Sr2Pt7Al12 (P-6) by r2SCAN -> average net Bader charge per Sr atom 1.37 e, average net Bader charge per Pt atom -3.55 e, average net Bader charge per Al atom 1.84 e
Sc8IrZn2 (C2/m) by r2SCAN -> average net Bader charge per Sc atom 1.19 e, average net Bader charge per Ir atom -4.01 e, average net Bader charge per Zn atom -2.77 e
beryllium telluride (BeTe) (R-3m) by r²SCAN+rVV10 -> average net Bader charge per Be atom 1.56 e, average net Bader charge per Te atom -1.56 e
(NH4)2SrFe(CN)6·2H2O (C2/c) by r²SCAN+rVV10 -> average net Bader charge per Sr atom 1.71 e, average net Bader charge per Fe atom 1.04 e, average net Bader charge per C atom 0.82 e, average net Bader charge per O atom -1.23 e, average net Bader charge per N atom -1.45 e, average net Bader charge per H atom 0.53 e
ZnVCl4 (P2/m) by r²SCAN+U+rVV10 -> average net Bader charge per Zn atom 1.21 e, average net Bader charge per V atom 1.44 e, average net Bader charge per Cl atom -0.66 e
Y6As2PS3 (C2/m) by r2SCAN -> average net Bader charge per Y atom 1.79 e, average net Bader charge per As atom -1.93 e, average net Bader charge per P atom -2.05 e, average net Bader charge per S atom -1.61 e
AgGa3As2Se2 (P-4m2) by r2SCAN -> average net Bader charge per Ag atom 0.34 e, average net Bader charge per Ga atom 0.87 e, average net Bader charge per As atom -0.75 e, average net Bader charge per Se atom -0.73 e
YScAu2Ga2 (P-3m1) by r2SCAN -> average net Bader charge per Y atom 1.80 e, average net Bader charge per Sc atom 1.61 e, average net Bader charge per Au atom -1.62 e, average net Bader charge per Ga atom -0.09 e